First-principles data

DFT-LDA run on VCrGe2O8 (Imm2) (remark: another spin order may be lower) finished: total spin moment = 3.00 μB per formula unit